Simulation summary

With DFT (PBEsol), we obtain for a 2D sheet of ordered Hf0.5Zr0.5PCl an electron affinity of 4.68 eV.